First-principles data

## intermetallic CuInGa3 [I4mm, #107]
r2SCAN results
volume of the conventional unit cell (Z = 2): 178.5 Å³

## C14H10Ga2Cl4O4 [P-1, #2]
r²SCAN+D3(BJ) results
conventional cell volume (Z = 1): 445.9 Å³
volume per atom: 13.12 Å³

## Cd2SnSiAsSb3 [P1, #1]
r²SCAN+rVV10 results
unit cell volume: 243.3 Å³
number of formula units Z: 1

## BaCaTi2O6 [P4mm]
rigid-ion Morse (force field) results
remark: doubtful
cell volume V: 121.1 Å³
number of formula units Z: 1
volume per atom: 12.11 Å³